crystal & space group & functional & E_form [eV atom⁻¹] \\
\hline
ZrTiC & R3m & DFT (r2SCAN) & -0.74 \\